Within r²SCANh, Ca2TiSnO6 (No. 14) is found to have a mean atomic volume of 11.7 Å^3/atom.